Crystal & Space group & System & Theory & E_form [eV atom⁻¹] \\
\hline
TiGaSn & P1 & - & DFT-r2SCAN & -0.3 \\
ZrTi3Si2Ge2 & Pm & - & DFT-r2SCAN & -0.7 \\
C26H30N12O8 & P-1 & - & r²SCAN+rVV10 & -0.3 \\
Mg3Y3PdCu2 & P-62m & - & DFT-PBEsol & -0.3 \\
RbHgSe & Pmm2 & - & r²SCAN+rVV10 & -0.7 \\
YxLa1−xCoO3 (x = 0.5) & Pnma & disordered solid solution & r²SCAN+U & -2.5 \\
Zr2Nb2CN & P2/m & - & DFT-HSE06 & -0.9 \\
Co2Pt2Ni3Al7 & P4/mmm & - & MACE-MPA-0 (machine-learned potential) & -0.7 \\